r2SCAN+rVV10 gives In₀.₃₈Sn₀.₃₆Al₀.₁₈Hf₀.₀₈O₁.₇₂ glass (remark: a learned potential made the glass) a vibrational entropy at room temperature of 2.33 k_B per atom and a zero point energy EZP of 69.4 meV atom⁻¹.

r2SCAN+rVV10 gives Sb₀.₃₅Te₀.₆₅ glass (remark: a learned potential made the glass) a vibrational entropy at room temperature of 6.13 k_B per atom and a zero point energy EZP of 16.4 meV atom⁻¹.

r2SCAN+rVV10 gives In₀.₁₂As₀.₂₈Se₀.₆ glass (remark: a learned potential made the glass) a vibrational entropy at room temperature of 5.05 k_B per atom and a zero point energy EZP of 25.1 meV atom⁻¹.

r2SCAN+rVV10 predicts that Zn₀.₅₈In₀.₂₃Sn₀.₁₉Ox glass (remark: a learned potential made the glass) has a vibrational entropy at room temperature of 2.71 k_B per atom and a zero point energy EZP of 60.4 meV atom⁻¹.

r2SCAN+rVV10 gives silicon calcium oxynitride glass (Ca/(Si+Ca) = 0.06, N/(N+O) = 0.8) (remark: a learned potential made the glass) a vibrational entropy at room temperature of 1.30 k_B per atom and a zero point energy EZP of 108 meV atom⁻¹.

r²SCAN gives non-crystalline Fe-P (25 at.% P, balance Fe) (remark: a learned potential made the glass) a vibrational entropy at room temperature of 3.32 k_B per atom and a zero point energy EZP of 41.1 meV atom⁻¹.

r2SCAN+rVV10 predicts that amorphous Si75K25 oxide (remark: a learned potential made the glass; the cells have voids) has a vibrational entropy at room temperature of 2.08 k_B per atom and a zero point energy EZP of 94.4 meV atom⁻¹.

r2SCAN+rVV10 predicts that Al₀.₆₅La₀.₃₅O₁.₅ glass (remark: a learned potential made the glass) has a vibrational entropy at room temperature of 2.16 k_B per atom and a zero point energy EZP of 76.7 meV atom⁻¹.